Calculated properties

We ran r²SCAN on CuAu2Zn (P4/mmm) and found that its DOS(EF) (with SOC) is 0.27 per eV per atom. When O on P's site in chalcopyrite ZnGeP2 (I-42d) is calculated with r²SCAN with HSE06 band edges, the unpaired electron count at charge +1 is 0.00, the unpaired electron count at charge 0 is 1 and the unpaired electron count at charge -1 is 0.00. We ran r²SCAN shifted to the HSE06 gap on Zr2ON2 (C2/m) and found that its n(589 nm) at 40° from c is 2.45, its refractive index for 589 nm light polarised at an angle of 14° to the a-axis is 2.61 and its n (E ∥ b, λ = 589 nm) is 3.08. When Pr3Cu4Sn4 (Immm) is calculated with r²SCAN, the superconducting Tc at mu* = 0.10 in the absence of 4f moments is 0.00 K and the superconducting Tc at mu* = 0.16 in the absence of 4f moments is 0.00 K. When CsTl2WBr8 (P2/m) is calculated with r²SCAN+U+rVV10, the magnitude of the spin contribution to the tungsten magnetic moment in the presence of SOC is 1.30 μ_B. We ran r²SCAN on Cs2Na2HfSe4 (C222) and found that its average electron effective mass is 0.50 m0. We ran r²SCAN on Mg5Pt2Bi2 (Cmce) and found that its real relative permittivity (n² − k²) at 633 nm is -7.1 and its ε2 at 633 nm is 26. We ran HSE06 on Al2GeO5 (Pnnm) and found that its V/N is 11.3 Å³/atom.